Calculated properties

1. Rb$_6$OTe$_2$ [P-3m1]: r²SCAN+rVV10 isochoric specific heat at 298 K 0.280 J/(g K)
2. SrMn2(PO4)2 [R-3]: r²SCAN+U isochoric specific heat at 298 K 0.582 J/(g K)
3. Fe(TeO$_3$)F [P2$_1$/c]: r²SCAN+U isochoric specific heat at 298 K 0.469 J/(g K)
4. TlCd(NO$_2$)$_3$ [R3]: r2SCAN isochoric specific heat at 298 K 0.433 J/(g K)
5. ordered CuIn$_{0.5}$Al$_{0.5}$SeS [C2]: r2SCAN isochoric specific heat at 298 K 0.372 J/(g K)
6. InGaVF$_6$ [P312]: r²SCAN+U isochoric specific heat at 298 K 0.549 J/(g K)
7. Mg$_7$NiO$_8$ [P4/mmm]: r²SCAN+U isochoric specific heat at 298 K 0.830 J/(g K)
8. MgCdSe2 [P3m1]: r²SCAN+rVV10 isochoric specific heat at 298 K 0.319 J/(g K)
9. Ba$_2$NF [R-3m]: r2SCAN isochoric specific heat at 298 K 0.308 J/(g K)